DFT results

Q: What does r²SCAN give for PdAgAu2 in P4/mmm?
A: The average interband dielectric loss factor ε″ over the 800–2500 nm band is 21.

Q: What does r²SCAN give for YMoSi in Pnma?
A: The average interband dielectric loss factor ε″ over the 800–2500 nm band is 26.

Task: estimate the r²SCAN result for Y3Rh2PtSn3 in P-62m.
Answer: average interband dielectric loss factor ε″ over the 800–2500 nm band 17

Task: estimate the r²SCAN result for Ga2HfPt in Cmcm, #63.
Answer: average interband dielectric loss factor ε″ over the 800–2500 nm band 22

Q: What does r²SCAN give for CrGe3La in P6_3/mmc, #194?
A: The average interband dielectric loss factor ε″ over the 800–2500 nm band is 25.

Q: What does r²SCAN give for Al2AuHf6 in P-62m, #189?
A: The average interband dielectric loss factor ε″ over the 800–2500 nm band is 22.

Task: estimate the r2SCAN+rVV10 result for Bi5KTi3 in P6/mmm, #191.
Answer: average interband dielectric loss factor ε″ over the 800–2500 nm band 17

Task: estimate the r²SCAN result for CaAgSn2 in I4/mmm.
Answer: average interband dielectric loss factor ε″ over the 800–2500 nm band 79

Q: What does r²SCAN give for AuCoPd in P4/nmm, #129?
A: The average interband dielectric loss factor ε″ over the 800–2500 nm band is 42.

Q: What does r²SCAN give for NiRh2Sc in P4/mmm, #123?
A: The average interband dielectric loss factor ε″ over the 800–2500 nm band is 52.

Q: What does r²SCAN give for Bi6GeZr10 in P-31m, #162?
A: The average interband dielectric loss factor ε″ over the 800–2500 nm band is 38.

Q: What does r²SCAN give for Ag5Au6Zn in Cmmm, #65?
A: The average interband dielectric loss factor ε″ over the 800–2500 nm band is 13.

Task: estimate the r²SCAN result for Al5Ta4 in I4/mmm, #139.
Answer: average interband dielectric loss factor ε″ over the 800–2500 nm band 41

Q: What does r²SCAN give for Sc4GeSe3 in Cmmm?
A: The average interband dielectric loss factor ε″ over the 800–2500 nm band is 5.9.

Task: estimate the r²SCAN result for CoGa6Sr in P4/mmm, #123.
Answer: average interband dielectric loss factor ε″ over the 800–2500 nm band 39

Q: What does r²SCAN give for BiCZr2 in R3m, #160?
A: The average interband dielectric loss factor ε″ over the 800–2500 nm band is 31.